Simulation summary

| Formula | Space group | Functional | Remark | Result |
|---|---|---|---|---|
| K2MgMnF6 | Fm-3m, #225 | r2SCAN+U | - | energy above hull 1 meV/atom; density 3.31 g/cm³ |
| SrErIO6 | P-31c, #163 | DFT-r2SCAN | 4f levels left out | calculated least direct gap 3.48 eV; calculated band gap with spin-orbit coupling 3.35 eV; calculated least direct gap with spin-orbit coupling 3.46 eV |
| SrGe/Ge(111) Schottky contact | - | r2SCAN with HSE06 band edges | - | electron barrier 0.744 eV; hole barrier -0.0913 eV |
| HfCoAs2 | P4/nmm, #129 | r2SCAN with spin–orbit coupling | - | spin magnetisation 0.18 T |